Calculated properties

B2 RhY
functional: r2SCAN
Drude relaxation time at 300 K (r2SCAN, with any spin-orbit correction): 39.2 fs
phonon-limited resistivity at 77 K from the Ziman formula (r2SCAN, including any spin-orbit correction): 1.13 μΩ·cm
plasma energy ħω_p calculated with r2SCAN, including any SOC shift: 4.59 eV
phonon-limited TCR at 300 K (r2SCAN, including any SOC correction): 0.350 % per K
r2SCAN electrical resistivity anisotropy ratio (max/min, including any SOC correction): 1.00
phonon-limited resistivity at 300 K along the most conductive direction (r2SCAN, with any spin-orbit correction): 5.92 μΩ·cm